Computed values

Ag2Al6AsP3S4 (space group #6) by r2SCAN => unit cell volume 339.8 Å³, number of atoms in the cell 16